Computed values

We ran r2SCAN+rVV10 on orthorhombic BaAu2AsSe4 in I222, #23 and found that its B_0 is 33 GPa.
We ran DFT-r2SCAN on tetragonal TaPd5Zn in P4/mmm, #123 and found that its B_0 is 171 GPa.
When monoclinic La4SnPS2 in P2/m, #10 is calculated with r2SCAN+rVV10, the B_0 is 70 GPa.
We ran DFT (LDA) on tetragonal MnCoNbSi2 in I-4m2, #119 (remark: not the ground state; doubtful) and found that its B_0 is 223 GPa.
We ran r2SCAN+U on Ca(VO)2(PO4)2 in Fdd2 and found that its B_0 is 124 GPa.
When SOF2 in P21/c is calculated with r2SCAN+rVV10, the B_0 is 11 GPa.
When monoclinic Zn3Te2Se in Cc, #9 is calculated with r2SCAN+rVV10, the B_0 is 57 GPa.
When YSc2Se in Cmcm is calculated with DFT-r2SCAN, the B_0 is 69 GPa.
When CdZn4Se3Te2 in Imm2 is calculated with PET-OMat-S (machine-learned potential), the B_0 is 47 GPa.
We ran PET-OMat-S (machine-learned potential) on AgPtNiZn in I-4m2 and found that its B_0 is 144 GPa.
When rhombohedral Li4TaNb3O12 in R3, #146 is calculated with DFT-r2SCAN, the B_0 is 121 GPa.
When cubic Sc3Cu3Bi4 in I-43d, #220 is calculated with DFT-r2SCAN, the B_0 is 77 GPa.
When tetragonal CaAuAgGe2 in I-4m2, #119 is calculated with PET-OMat-S (machine-learned potential), the B_0 is 68 GPa.
We ran r2SCAN+U on orthorhombic AgMnVO4 in Pnma, #62 and found that its B_0 is 104 GPa.
We ran r2SCAN+U on MnCr(PO4)2 in P21/m and found that its B_0 is 75 GPa.
When orthorhombic Sc3Te4 in Cmmm, #65 is calculated with r2SCAN+rVV10, the B_0 is 53 GPa.
When triclinic Nb2V5W4 in P-1, #2 is calculated with DFT-r2SCAN, the B_0 is 229 GPa.
When rhombohedral Rb3YCl6 in R-3, #148 is calculated with DFT-PBEsol, the B_0 is 14 GPa.
We ran r2SCAN+rVV10 on rhombohedral La2TeI2 in R-3m, #166 and found that its B_0 is 22 GPa.
When cubic Zn26GaS27 in F-43m, #216 is calculated with DFT-PBEsol, the B_0 is 76 GPa.
When orthorhombic TiTa6Nb in Amm2, #38 is calculated with DFT-r2SCAN, the B_0 is 178 GPa.
We ran r2SCAN+U on Ni2ScGeO6 in P1 and found that its B_0 is 205 GPa.
We ran DFT-r2SCAN on tetragonal Rh2AuGe in P4/mmm, #123 and found that its B_0 is 195 GPa.
We ran DFT-r2SCAN on Rh2MnIn in Fm-3m and found that its B_0 is 174 GPa.
We ran B3LYP on orthorhombic CdSb in Pbca, #61 and found that its B_0 is 35 GPa.
We ran r2SCAN+rVV10 on K3U2Se6 in R-3c and found that its B_0 is 25 GPa.
We ran DFT-r2SCAN on tetragonal Na4Au3Ga in I4/mcm, #140 and found that its B_0 is 34 GPa.
When rhombohedral Mg5Be2Se3Te4 in R3m, #160 is calculated with PET-OMat-S+D3(BJ) (machine-learned potential), the B_0 is 47 GPa.
We ran DFT-r2SCAN on orthorhombic YMgInGa in Pmmm, #47 and found that its B_0 is 62 GPa.
We ran r2SCAN+rVV10 on tetragonal Cs2PdI2Cl4 in I4/mmm, #139 and found that its B_0 is 20 GPa.
We ran PET-OMAD-S (machine-learned potential) on MgSiSb2 in I-42d and found that its B_0 is 45 GPa.
We ran DFT-r2SCAN on tetragonal Zr2Pd2In in P42/mnm, #136 and found that its B_0 is 139 GPa.